AgAu₂F₈ (silver gold fluoride) in P2₁/c
functional: r2SCAN meta-GGA
total magnetic moment per atom: 0.09 μ_B/atom